[r²SCAN] CuAuSe2S2 (P21/m), at 300 K: cubic anharmonic force as a percentage of the harmonic force at classical thermal displacements = 19, four-phonon scattering as a percentage of all scattering of heat-carrying phonons = 7, percent of lattice heat conduction due to interband phonon tunneling = 2
[r²SCAN+rVV10] Sr4SnSe5 (I4), at 600 K: cubic anharmonic force as a percentage of the harmonic force at classical thermal displacements = 29, four-phonon scattering as a percentage of all scattering of heat-carrying phonons = 25, percent of lattice heat conduction due to interband phonon tunneling = 25
[r²SCAN] barium strontium palladium fluoride BaSrPdF6 (Aea2, no. 41), T = 300 K: cubic anharmonic force as a percentage of the harmonic force at classical thermal displacements = 22, four-phonon scattering as a percentage of all scattering of heat-carrying phonons = 30, percent of lattice heat conduction due to interband phonon tunneling = 26
[r²SCAN] gallium orthoarsenate (GaAsO4) (C2221, no. 20), T = 600 K: cubic anharmonic force as a percentage of the harmonic force at classical thermal displacements = 21